Task: estimate the r2SCAN meta-GGA result for Sn₈HgPd₃ (Pm-3m).
Answer: total spin moment per formula unit 0.00 μB

Q: What does AM05 give for Pt₈CuMn (P4/m) (remark: not the ground state)?
A: The magnetic moment per formula unit is 4.29 μB.

Q: What does r2SCAN meta-GGA give for Li3NbO4 (Cmcm)?
A: The total spin moment is 0.00 μB/formula unit.

Q: What does HSE12s give for CuAlCo₃W (I4/mmm) (remark: doubtful: the cell isn't fully relaxed; another spin order may be lower)?
A: The net magnetic moment per formula unit is 5.54 μB.

Q: What does r2SCAN meta-GGA give for Cu₂SrSiO₄ (I-42m)?
A: The magnetic moment is 0.00 μB/formula unit.

Q: What does rVV10 give for infinite-layer NiLaO₂ (remark: in its own antiferromagnetic order)?
A: The net moment is 0.00 μB/formula unit.

Q: What does r2SCAN meta-GGA give for CuPN₂ (R-3m)?
A: The net magnetic moment is 0.00 μB/formula unit.

Q: What does r2SCAN meta-GGA give for Be₂ZnO₃ (Cmc2₁)?
A: The magnetic moment is 0.00 μB per formula unit.

Q: What does r2SCAN meta-GGA give for Na2CaPd2 (I4/mmm)?
A: The net magnetic moment is 0.00 μB per formula unit.

Q: What does r2SCAN meta-GGA give for Ga₈Ca₃ (Immm)?
A: The magnetic moment per formula unit is 0.00 μB.

Task: estimate the DFT (PBE) result for CoRh (P6₃/mmc) (remark: other calculations of this phase find no net moment).
Answer: net magnetic moment 2.52 μB per formula unit

Q: What does DFT (PBE) give for NiZrH (Cmcm)?
A: The net moment is 0.00 μB/formula unit.

Task: estimate the PBE+U result for Cr₂CuO₄ (P2₁/c).
Answer: total spin moment 5.00 μB/formula unit

Task: estimate the r2SCAN meta-GGA result for FeSbO₄ (C2).
Answer: magnetic moment 0.00 μB per formula unit

Task: estimate the PBE+D3 result for Al₂MnO₄ spinel (Fd-3m) (remark: D3 may have made this false; in its own antiferromagnetic order).
Answer: magnetic moment 0.00 μB/formula unit

Q: What does r2SCAN meta-GGA give for VPd2 (Immm)?
A: The magnetic moment is 0.00 μB/formula unit.

Task: estimate the r2SCAN+rVV10 result for BiTlRb₂F₆ (Fm-3m).
Answer: total spin moment 0.00 μB per formula unit

Q: What does r2SCAN+U+rVV10 give for TlSr2MnCl8 (P2/m)?
A: The total spin moment is 0.00 μB per formula unit.

Task: estimate the r2SCAN+U+rVV10 result for Cu₂SrCsCl₆ (P-1).
Answer: magnetic moment per formula unit 1.0 μB

Q: What does r2SCAN+U give for TiCoLi₄O₆ (P2/m)?
A: The magnetic moment per formula unit is 0.00 μB.

Task: estimate the r2SCAN meta-GGA result for Hf₄La₂O₁₁ (Cm).
Answer: net magnetic moment 0.00 μB/formula unit

Q: What does r2SCANh give for Fe₂CoO₄ (Imma)?
A: The total magnetic moment is 3.00 μB per formula unit.

Task: estimate the DFT (PBE) result for NiCo₆Ta₆ (R-3m).
Answer: net moment 0.00 μB/formula unit

Task: estimate the r2SCAN meta-GGA result for GaGdRb₂Si₄O₁₂ (C2/c) (remark: the magnetic order is undecided).
Answer: net moment 0.00 μB per formula unit